DFT results

formula  symmetry  case  method  (0/-1) level relative to the valence band maximum [eV]  (0/-1) level's depth below the conduction band minimum [eV]
tetragonal Al$_2$SiTe  I$\bar{4}$2d  nitrogen at the tellurium position (N$_{Te}$)  HSE  0.04  1.54